Computed values

crystal & symmetry & method & result \\
\hline
La2MgCo2 & Cmmm & r2SCAN & hull distance 55 meV atom⁻¹; cohesive energy per atom 3.84 eV atom⁻¹; N(E$_{F}$) 0.56 per eV per atom; unenhanced Sommerfeld coefficient γ 6.60 mJ/(mol K²); volumetric mass density 5.65 g cm⁻³ \\
Hf6WZn5 & Cmmm & r2SCAN & hull distance 16 meV atom⁻¹; cohesive energy per atom 4.67 eV atom⁻¹; N(E$_{F}$) 0.63 per eV per atom; unenhanced Sommerfeld coefficient γ 17.8 mJ/(mol K²); volumetric mass density 12.23 g cm⁻³; SOC-corrected formation energy -0.211 eV atom⁻¹ \\
LiTl4AcO8 & R3m & r2SCAN & hull distance 91 meV atom⁻¹; cohesive energy per atom 3.93 eV atom⁻¹; N(E$_{F}$) 0.06 per eV per atom; unenhanced Sommerfeld coefficient γ 2.0 mJ/(mol K²); volumetric mass density 8.91 g cm⁻³; SOC-corrected formation energy -1.325 eV atom⁻¹ \\
monoclinic Ta$_{8}$NbMo$_{2}$ & No. 12 & r2SCAN & hull distance 11 meV atom⁻¹; cohesive energy per atom 7.48 eV atom⁻¹; N(E$_{F}$) 0.99 per eV per atom; unenhanced Sommerfeld coefficient γ 25.5 mJ/(mol K²); volumetric mass density 14.91 g cm⁻³; SOC-corrected formation energy -0.086 eV atom⁻¹ \\
orthorhombic MgZr$_{3}$Al & No. 63 & r2SCAN & hull distance 86 meV atom⁻¹; cohesive energy per atom 4.64 eV atom⁻¹; N(E$_{F}$) 0.71 per eV per atom; unenhanced Sommerfeld coefficient γ 8.40 mJ/(mol K²); volumetric mass density 5.03 g cm⁻³ \\
tetragonal Ag$_{15}$In$_{4}$Ga & No. 123 & r2SCAN & hull distance 19 meV atom⁻¹; cohesive energy per atom 2.80 eV atom⁻¹; N(E$_{F}$) 0.27 per eV per atom; unenhanced Sommerfeld coefficient γ 12.6 mJ/(mol K²); volumetric mass density 9.86 g cm⁻³ \\
tetragonal ZrPd$_{5}$Zn & No. 123 & r2SCAN & hull distance 83 meV atom⁻¹; cohesive energy per atom 4.56 eV atom⁻¹; N(E$_{F}$) 0.36 per eV per atom; unenhanced Sommerfeld coefficient γ 5.88 mJ/(mol K²); volumetric mass density 10.12 g cm⁻³ \\
Li3La2PaSe6 & C2/m & r2SCAN+rVV10 & hull distance 66 meV atom⁻¹; cohesive energy per atom 4.81 eV atom⁻¹; N(E$_{F}$) 0.48 per eV per atom; unenhanced Sommerfeld coefficient γ 13.6 mJ/(mol K²); volumetric mass density 5.60 g cm⁻³; SOC-corrected formation energy -1.780 eV atom⁻¹ \\
orthorhombic ScCoGa$_{2}$ & No. 63 & r2SCAN & hull distance 25 meV atom⁻¹; cohesive energy per atom 4.11 eV atom⁻¹; N(E$_{F}$) 0.71 per eV per atom; unenhanced Sommerfeld coefficient γ 6.72 mJ/(mol K²); volumetric mass density 6.62 g cm⁻³ \\
orthorhombic NdCoAl$_{4}$ & No. 51 & r2SCAN & hull distance 0.0 meV atom⁻¹; N(E$_{F}$) 0.25 per eV per atom; unenhanced Sommerfeld coefficient γ 3.54 mJ/(mol K²); volumetric mass density 4.91 g cm⁻³ \\
Sr3PtO6 & R-3 & r2SCAN & hull distance 63 meV atom⁻¹; cohesive energy per atom 4.86 eV atom⁻¹; N(E$_{F}$) 0.61 per eV per atom; unenhanced Sommerfeld coefficient γ 14.4 mJ/(mol K²); volumetric mass density 5.76 g cm⁻³; SOC-corrected formation energy -2.077 eV atom⁻¹ \\
orthorhombic Nb$_{2}$V$_{2}$CoNi & No. 38 & r2SCAN & hull distance 24 meV atom⁻¹; cohesive energy per atom 5.41 eV atom⁻¹; N(E$_{F}$) 0.93 per eV per atom; unenhanced Sommerfeld coefficient γ 13.08 mJ/(mol K²); volumetric mass density 8.10 g cm⁻³ \\